| Compound | Space group | Theory | Energy of the nonpolar reference structure relative to the polar phase [meV atom⁻¹] |
|---|---|---|---|
| AuAsTe | Pca21 | r2SCAN+rVV10 | 140 |
| TaSeO5 | P1 | DFT-r2SCAN | 138 |